HSE06 gives NdTeCl [P4/nmm] an undoped electrical conductivity over relaxation time at 600 K of 0.00033 ×10¹⁸ per Ω m s and an undoped electrical conductivity over relaxation time at 900 K of 0.015 ×10¹⁸ per Ω m s.
r²SCAN with spin–orbit coupling predicts that MgIn2GeN4 [I-42m] (remark: The undoped crystal's own electrons and holes change the coefficient by 10 μV/K or more up to 10¹⁸ per cm³ at 900 K, and the second set's often at heavier doping and lower temperature too. Those values hang on the gap, and on giving electrons and holes the same relaxation time. r2SCAN usually makes a gap too narrow. HSE06 gives these bands a gap of 1.94 eV) has an intrinsic electrical conductivity in the a direction divided by the relaxation time at 900 K of 0.0046 ×10¹⁸ per Ω m s and a σcc/τ at zero doping and T = 900 K of 0.0041 ×10¹⁸ per Ω m s.
HSE06 with spin–orbit coupling gives Ag2CdGeTeSe3 [Cm] an intrinsic σ/τ along the most conductive axis at 600 K of 0.0075 ×10¹⁸ per Ω m s, an intrinsic σ/τ along the most conductive axis at 900 K of 0.12 ×10¹⁸ per Ω m s, an undoped conductivity-to-relaxation-time ratio in the second most conductive principal direction at 600 K of 0.0055 ×10¹⁸ per Ω m s, an undoped conductivity-to-relaxation-time ratio in the second most conductive principal direction at 900 K of 0.089 ×10¹⁸ per Ω m s, an undoped conductivity-to-relaxation-time ratio in the third most conductive principal direction at 600 K of 0.0048 ×10¹⁸ per Ω m s and an undoped conductivity-to-relaxation-time ratio in the third most conductive principal direction at 900 K of 0.079 ×10¹⁸ per Ω m s.
r²SCAN with spin–orbit coupling predicts that As2S6Sn3 [P-3, trigonal] (remark: The undoped crystal's own electrons and holes change the coefficient by 10 μV/K or more up to 10¹⁸ per cm³ at 600 K and up to 10¹⁹ at 900 K, and the second set's often at heavier doping and lower temperature too. Those values hang on the gap, and on giving electrons and holes the same relaxation time. r2SCAN usually makes a gap too narrow. HSE06 gives these bands a gap of 0.76 eV) has an intrinsic electrical conductivity in the a direction divided by the relaxation time at 300 K of 0.00030 ×10¹⁸ per Ω m s, an intrinsic electrical conductivity in the a direction divided by the relaxation time at 600 K of 0.089 ×10¹⁸ per Ω m s, an intrinsic electrical conductivity in the a direction divided by the relaxation time at 900 K of 0.70 ×10¹⁸ per Ω m s, a σcc/τ at zero doping and T = 300 K of 0.00027 ×10¹⁸ per Ω m s, a σcc/τ at zero doping and T = 600 K of 0.080 ×10¹⁸ per Ω m s and a σcc/τ at zero doping and T = 900 K of 0.65 ×10¹⁸ per Ω m s.
HSE06 with spin–orbit coupling gives Ba2ZrTiS6 [R-3m] an intrinsic electrical conductivity in the a direction divided by the relaxation time at 600 K of 0.0060 ×10¹⁸ per Ω m s, an intrinsic electrical conductivity in the a direction divided by the relaxation time at 900 K of 0.094 ×10¹⁸ per Ω m s, a σcc/τ at zero doping and T = 600 K of 0.0062 ×10¹⁸ per Ω m s and a σcc/τ at zero doping and T = 900 K of 0.10 ×10¹⁸ per Ω m s.
r²SCAN with spin–orbit coupling gives AlO6PtTa [P4_2nm, tetragonal] an undoped electrical conductivity over relaxation time at 900 K of 0.0010 ×10¹⁸ per Ω m s.
HSE06 with spin–orbit coupling predicts that ordered HgTe0.5Se0.25S0.25 [I-42m, tetragonal] has an intrinsic electrical conductivity in the a direction divided by the relaxation time at 300 K of 0.53 ×10¹⁸ per Ω m s, an intrinsic electrical conductivity in the a direction divided by the relaxation time at 600 K of 1.6 ×10¹⁸ per Ω m s, an intrinsic electrical conductivity in the a direction divided by the relaxation time at 900 K of 2.9 ×10¹⁸ per Ω m s, a σcc/τ at zero doping and T = 300 K of 0.48 ×10¹⁸ per Ω m s, a σcc/τ at zero doping and T = 600 K of 1.4 ×10¹⁸ per Ω m s and a σcc/τ at zero doping and T = 900 K of 2.6 ×10¹⁸ per Ω m s.
HSE06 with spin–orbit coupling gives Ge4Te3Se [R3m] an undoped electrical conductivity over relaxation time at 300 K of 0.0011 ×10¹⁸ per Ω m s, an undoped electrical conductivity over relaxation time at 600 K of 0.17 ×10¹⁸ per Ω m s and an undoped electrical conductivity over relaxation time at 900 K of 1.1 ×10¹⁸ per Ω m s.
HSE06 with spin–orbit coupling gives Ba3SrGe2 [Ibam] an undoped electrical conductivity over relaxation time at 300 K of 0.0094 ×10¹⁸ per Ω m s, an undoped electrical conductivity over relaxation time at 600 K of 0.27 ×10¹⁸ per Ω m s and an undoped electrical conductivity over relaxation time at 900 K of 1.1 ×10¹⁸ per Ω m s.
r²SCAN with spin–orbit coupling predicts that rhombohedral boron carbide has an undoped electrical conductivity over relaxation time at 900 K of 0.00050 ×10¹⁸ per Ω m s.
HSE06 with spin–orbit coupling gives MgCdTeSe [R3m] an undoped electrical conductivity over relaxation time at 900 K of 0.00029 ×10¹⁸ per Ω m s.
HSE06 with spin–orbit coupling gives AsHgP [P3m1, trigonal] an undoped electrical conductivity over relaxation time at 300 K of 6.1e-05 ×10¹⁸ per Ω m s, an undoped electrical conductivity over relaxation time at 600 K of 0.054 ×10¹⁸ per Ω m s and an undoped electrical conductivity over relaxation time at 900 K of 0.66 ×10¹⁸ per Ω m s.
HSE06 with spin–orbit coupling predicts that As2P [C2/m, monoclinic] has an intrinsic σ/τ along the most conductive axis at 900 K of 0.0018 ×10¹⁸ per Ω m s, an undoped conductivity-to-relaxation-time ratio in the second most conductive principal direction at 900 K of 0.0014 ×10¹⁸ per Ω m s and an undoped conductivity-to-relaxation-time ratio in the third most conductive principal direction at 900 K of 0.00073 ×10¹⁸ per Ω m s.
r²SCAN with spin–orbit coupling predicts that Se4Te2W3 [P-6m2, hexagonal] (remark: The undoped crystal's own electrons and holes change the coefficient by 10 μV/K or more up to 10¹⁸ per cm³ at 600 K and up to 10¹⁹ at 900 K, and the second set's often at heavier doping and lower temperature too. Those values, of which some even have their sign reversed, hang on the gap, and on giving electrons and holes the same relaxation time. r2SCAN usually makes a gap too narrow. HSE06 gives these bands a gap of 0.77 eV) has an undoped electrical conductivity over relaxation time at 300 K of 7.3e-05 ×10¹⁸ per Ω m s, an undoped electrical conductivity over relaxation time at 600 K of 0.032 ×10¹⁸ per Ω m s and an undoped electrical conductivity over relaxation time at 900 K of 0.31 ×10¹⁸ per Ω m s.
r²SCAN with spin–orbit coupling gives KCuO2 (potassium cuprate(III)) [Cmcm, orthorhombic] (remark: The undoped crystal's own electrons and holes change the coefficient by 10 μV/K or more up to 10¹⁸ per cm³ at 900 K, and the second set's often at heavier doping and lower temperature too. Those values hang on the gap, and on giving electrons and holes the same relaxation time. r2SCAN usually makes a gap too narrow. HSE06 gives these bands a gap of 2.97 eV) an undoped electrical conductivity over relaxation time at 600 K of 0.00010 ×10¹⁸ per Ω m s and an undoped electrical conductivity over relaxation time at 900 K of 0.010 ×10¹⁸ per Ω m s.
r²SCAN with spin–orbit coupling predicts that Y4Te3Se4 [C2/m] has an undoped electrical conductivity over relaxation time at 900 K of 0.0013 ×10¹⁸ per Ω m s.